{"compound": "Mn5RbSe8", "space_group": "C2/m, No. 12", "method": "r2SCAN", "Vzz at the Rb nucleus [×10²¹ V/m²]": 4.61, "quadrupole asymmetry parameter for rubidium": 0.49, "Rb quadrupolar coupling magnitude [MHz]": 14.9, "max. NQR freq. (Rb) [MHz]": 7.73}
{"compound": "Hf5Ga3S", "space_group": "P63/mcm", "method": "r2SCAN", "Vzz at the Ga nucleus [×10²¹ V/m²]": 5.17, "quadrupole asymmetry parameter for gallium": 0.17, "Ga quadrupolar coupling magnitude [MHz]": 21.4, "max. NQR freq. (Ga) [MHz]": 10.7, "Vzz at the S nucleus [×10²¹ V/m²]": -3.19, "quadrupole asymmetry parameter for sulfur": 0.00}
{"compound": "Al2ZnPt5", "space_group": "Cmmm, No. 65", "method": "r2SCAN", "Vzz at the Zn nucleus [×10²¹ V/m²]": 5.69, "quadrupole asymmetry parameter for zinc": 0.05, "Zn quadrupolar coupling magnitude [MHz]": 16.8, "max. NQR freq. (Zn) [MHz]": 5.03, "Vzz at the Al nucleus [×10²¹ V/m²]": 0.25, "quadrupole asymmetry parameter for aluminum": 0.35}
{"compound": "In2Ge3Br8", "space_group": "C2/m, No. 12", "method": "r2SCAN+rVV10", "Vzz at the In nucleus [×10²¹ V/m²]": -3.07, "quadrupole asymmetry parameter for indium": 0.05, "In quadrupolar coupling magnitude [MHz]": 57.4, "max. NQR freq. (In) [MHz]": 9.56}
{"compound": "La4SbAsTe2", "space_group": "P2/m, No. 10", "method": "r2SCAN+rVV10", "Vzz at the Sb nucleus [×10²¹ V/m²]": 1.52, "quadrupole asymmetry parameter for antimony": 0.01, "Sb quadrupolar coupling magnitude [MHz]": 19.9, "max. NQR freq. (Sb) [MHz]": 5.98, "Vzz at the As nucleus [×10²¹ V/m²]": 0.96, "quadrupole asymmetry parameter for arsenic": 0.30}
{"compound": "RuLa3Te", "space_group": "Pnma, No. 62", "method": "r2SCAN+rVV10", "Vzz at the Ru nucleus [×10²¹ V/m²]": 15.1, "quadrupole asymmetry parameter for ruthenium": 0.06, "Ru quadrupolar coupling magnitude [MHz]": 168, "max. NQR freq. (Ru) [MHz]": 50.4, "Vzz at the Te nucleus [×10²¹ V/m²]": -1.60, "quadrupole asymmetry parameter for tellurium": 0.73}
{"compound": "CaLaNi", "space_group": "Cmcm", "method": "r2SCAN", "Vzz at the Ca nucleus [×10²¹ V/m²]": -1.32, "quadrupole asymmetry parameter for calcium": 0.75, "Ca quadrupolar coupling magnitude [MHz]": 1.30, "max. NQR freq. (Ca) [MHz]": 0.261, "Vzz at the La nucleus [×10²¹ V/m²]": 4.50, "quadrupole asymmetry parameter for lanthanum": 0.19}
{"compound": "CrMgCs2Br6", "space_group": "C2/m, No. 12", "method": "r2SCAN+U+rVV10", "Vzz at the Cr nucleus [×10²¹ V/m²]": -7.71, "quadrupole asymmetry parameter for chromium": 0.01, "Cr quadrupolar coupling magnitude [MHz]": 28.0, "max. NQR freq. (Cr) [MHz]": 14.0}
{"compound": "CuLaBaS3", "space_group": "Pnma, No. 62", "method": "r2SCAN", "Vzz at the Ba nucleus [×10²¹ V/m²]": 2.56, "quadrupole asymmetry parameter for barium": 0.05, "Ba quadrupolar coupling magnitude [MHz]": 14.6, "max. NQR freq. (Ba) [MHz]": 7.31, "Vzz at the La nucleus [×10²¹ V/m²]": -3.67, "quadrupole asymmetry parameter for lanthanum": 0.75}
{"compound": "CsGd2Ag3Se5", "space_group": "Cmcm", "method": "r2SCAN+rVV10", "Vzz at the Cs nucleus [×10²¹ V/m²]": 6.05, "quadrupole asymmetry parameter for cesium": 0.13, "Cs quadrupolar coupling magnitude [MHz]": 0.501, "max. NQR freq. (Cs) [MHz]": 0.107, "Vzz at the Gd nucleus [×10²¹ V/m²]": -4.69, "quadrupole asymmetry parameter for gadolinium": 0.94}
{"compound": "La2Pt3Al4Ge", "space_group": "P-4m2", "method": "r2SCAN", "Vzz at the La nucleus [×10²¹ V/m²]": 6.83, "quadrupole asymmetry parameter for lanthanum": 0.99, "La quadrupolar coupling magnitude [MHz]": 34.0, "max. NQR freq. (La) [MHz]": 6.52, "Vzz at the Ge nucleus [×10²¹ V/m²]": -14.7, "quadrupole asymmetry parameter for germanium": 0.00}
{"compound": "CaYO4B", "space_group": "Pnma, No. 62", "method": "r2SCAN", "Vzz at the Ca nucleus [×10²¹ V/m²]": -3.78, "quadrupole asymmetry parameter for calcium": 0.30, "Ca quadrupolar coupling magnitude [MHz]": 3.73, "max. NQR freq. (Ca) [MHz]": 0.793, "Vzz at the Y nucleus [×10²¹ V/m²]": 9.88, "quadrupole asymmetry parameter for yttrium": 0.24}
{"compound": "Zr3Fe4Ge2", "space_group": "P-62m", "method": "r2SCAN", "Vzz at the Zr nucleus [×10²¹ V/m²]": -0.80, "quadrupole asymmetry parameter for zirconium": 0.38, "Zr quadrupolar coupling magnitude [MHz]": 3.40, "max. NQR freq. (Zr) [MHz]": 0.993, "Vzz at the Ge nucleus [×10²¹ V/m²]": -1.49, "quadrupole asymmetry parameter for germanium": 0.31}
{"compound": "Ba2CaPt9", "space_group": "R-3m", "method": "r2SCAN", "Vzz at the Ba nucleus [×10²¹ V/m²]": -1.95, "quadrupole asymmetry parameter for barium": 0.00, "Ba quadrupolar coupling magnitude [MHz]": 11.1, "max. NQR freq. (Ba) [MHz]": 5.56, "Vzz at the Ca nucleus [×10²¹ V/m²]": 3.57, "quadrupole asymmetry parameter for calcium": 0.00}
{"compound": "Ga6Fe6Hf", "space_group": "Immm, No. 71", "method": "r2SCAN", "Vzz at the Hf nucleus [×10²¹ V/m²]": -7.97, "quadrupole asymmetry parameter for hafnium": 0.38, "Hf quadrupolar coupling magnitude [MHz]": 650, "max. NQR freq. (Hf) [MHz]": 137}
{"compound": "BiYOS2", "space_group": "P4/nmm, No. 129", "method": "r2SCAN+rVV10", "Vzz at the O nucleus [×10²¹ V/m²]": 0.66, "quadrupole asymmetry parameter for oxygen": 0.00, "O quadrupolar coupling magnitude [MHz]": 0.408, "max. NQR freq. (O) [MHz]": 0.122}
{"compound": "Sc3WFe8", "space_group": "R3m", "method": "r2SCAN", "Vzz at the W nucleus [×10²¹ V/m²]": -3.81, "quadrupole asymmetry parameter for tungsten": 0.00}
{"compound": "Bi2Pd4Hf3Sb2", "space_group": "I-42m, No. 121", "method": "r2SCAN", "Vzz at the Bi nucleus [×10²¹ V/m²]": 9.43, "quadrupole asymmetry parameter for bismuth": 0.01, "Bi quadrupolar coupling magnitude [MHz]": 96.2, "max. NQR freq. (Bi) [MHz]": 16.0, "Vzz at the Sb nucleus [×10²¹ V/m²]": -7.55, "quadrupole asymmetry parameter for antimony": 0.09}
{"compound": "bismuth(III) telluride", "space_group": "Fmm2, No. 42", "method": "r2SCAN+rVV10", "Vzz at the Bi nucleus [×10²¹ V/m²]": 3.50, "quadrupole asymmetry parameter for bismuth": 0.03, "Bi quadrupolar coupling magnitude [MHz]": 35.7, "max. NQR freq. (Bi) [MHz]": 5.96}
{"compound": "SnTi6N", "space_group": "R-3m, No. 166", "method": "r2SCAN", "Vzz at the N nucleus [×10²¹ V/m²]": 0.67, "quadrupole asymmetry parameter for nitrogen": 0.00, "N quadrupolar coupling magnitude [MHz]": 0.332, "max. NQR freq. (N) [MHz]": 0.249}
{"compound": "Zn2Pd4Y3", "space_group": "C2/m, No. 12", "method": "r2SCAN", "Vzz at the Zn nucleus [×10²¹ V/m²]": 4.60, "quadrupole asymmetry parameter for zinc": 0.66, "Zn quadrupolar coupling magnitude [MHz]": 13.6, "max. NQR freq. (Zn) [MHz]": 3.80}
{"compound": "SrCaCoN2", "space_group": "C2/m", "method": "r2SCAN", "Vzz at the Sr nucleus [×10²¹ V/m²]": -8.45, "quadrupole asymmetry parameter for strontium": 0.58, "Sr quadrupolar coupling magnitude [MHz]": 62.3, "max. NQR freq. (Sr) [MHz]": 10.1, "Vzz at the Ca nucleus [×10²¹ V/m²]": -4.01, "quadrupole asymmetry parameter for calcium": 0.41}
{"compound": "AlZnAuCu2", "space_group": "P21/m, No. 11", "method": "r2SCAN", "Vzz at the Zn nucleus [×10²¹ V/m²]": -5.05, "quadrupole asymmetry parameter for zinc": 0.32, "Zn quadrupolar coupling magnitude [MHz]": 14.9, "max. NQR freq. (Zn) [MHz]": 4.38, "Vzz at the Al nucleus [×10²¹ V/m²]": -1.59, "quadrupole asymmetry parameter for aluminum": 0.58}
{"compound": "Ga3Pd2Y", "space_group": "P6/mmm, No. 191", "method": "r2SCAN", "Vzz at the Y nucleus [×10²¹ V/m²]": 7.50, "quadrupole asymmetry parameter for yttrium": 0.00, "Vzz at the Pd nucleus [×10²¹ V/m²]": -0.12, "quadrupole asymmetry parameter for palladium": 0.00, "Pd quadrupolar coupling magnitude [MHz]": 1.85, "max. NQR freq. (Pd) [MHz]": 0.554}